Simulation summary

Q: What does r2SCAN give for SrCu2As2 [I4/mmm]?
A: The unit cell volume (10 atoms) is 189.6 Å³.

Q: What does r2SCAN give for Ti2InAl [P4/mmm]?
A: The unit cell volume is 69.92 Å³ and the number of formula units Z is 1.

Q: What does PBE+D3(BJ) give for ordered Ga1.5Al0.5O3 [Cm]?
A: The unit cell volume (20 atoms) is 211.7 Å³ and the volume per atom is 10.59 Å³.

Task: estimate the PBEsol result for niobium dioxide [I4_1/amd].
Answer: unit cell volume (Z = 4) 138.8 Å³

Task: estimate the PET-MAD-S 1.6 (machine-learned potential) result for ordered Hf0.5Zr1.5Pd [P4mm].
Answer: unit cell volume (6 atoms) 119.7 Å³

Q: What does PBEsol give for HfMnGe [P-62m]?
A: The unit cell volume is 139.4 Å³ and the number of formula units Z is 3.

Task: estimate the LDA result for AsSb [Cmc2_1].
Answer: unit cell volume (8 atoms) 201.2 Å³ and volume per atom 25.15 Å³

Q: What does r2SCAN give for ordered Mg0.25Hg0.25Zn0.5S [Cm]?
A: The unit cell volume (16 atoms) is 349.3 Å³.

Task: estimate the rev-vdW-DF2 result for BiCdI2 [R-3m].
Answer: unit cell volume (hexagonal axes, Z = 6) 883.7 Å³

Q: What does optPBE-vdW give for Hf2TaTiO8 [C222]?
A: The unit cell volume is 325.7 Å³ and the number of formula units Z is 2.

Task: estimate the SCAN result for potassium magnesium carbonate [R-3m].
Answer: unit cell volume (hexagonal axes, Z = 3) 389.4 Å³

Task: estimate the HSE06 result for Cs2RbMg3H9 [R-3m].
Answer: unit cell volume (hexagonal axes, Z = 3) 727.9 Å³ and volume per atom 16.17 Å³

Q: What does r2SCAN give for fluorite-type mercuric fluoride?
A: The unit cell volume is 170.8 Å³ and the number of atoms in the cell is 12.

Q: What does r2SCAN give for TiWAl2 [I4/mmm]?
A: The unit cell volume is 123.4 Å³ and the number of formula units Z is 2.

Q: What does r2SCAN+rVV10 give for K6Ti2O7 [P2_1/c]?
A: The unit cell volume (30 atoms) is 560.7 Å³ and the volume per atom is 18.69 Å³.

Task: estimate the r2SCAN result for Hf2NbIrO8 [Cmm2].
Answer: unit cell volume (Z = 2) 287.3 Å³

Task: estimate the HSE06 result for Sc2Sn5O13 [P-1].
Answer: unit cell volume (40 atoms) 482.4 Å³

Q: What does r2SCANh give for KAuSe [Cmcm]?
A: The unit cell volume (Z = 4) is 360.1 Å³ and the volume per atom is 30.01 Å³.

Task: estimate the r2SCAN result for Ti8CO4 [P-4m2].
Answer: unit cell volume 149.8 Å³ and number of formula units Z 1

Task: estimate the SevenNet-l3i5 (machine-learned potential) result for TiNi2Al5 [Cm].
Answer: unit cell volume 226.0 Å³, number of atoms in the cell 16 and volume per atom 14.12 Å³

Task: estimate the r2SCAN+rVV10 result for SrPb3Sn2Se6 [C2/m].
Answer: unit cell volume (24 atoms) 685.7 Å³ and volume per atom 28.57 Å³

Task: estimate the r2SCAN result for Y4GaInN6 [C2/m].
Answer: unit cell volume 325.7 Å³ and number of atoms in the cell 24

Task: estimate the HSE06 result for LiCd2InTeSe3 [Cm].
Answer: unit cell volume (16 atoms) 467.2 Å³ and volume per atom 29.20 Å³

Q: What does HSE06 give for ZrTiVN3 [P312]?
A: The unit cell volume (Z = 2) is 125.7 Å³.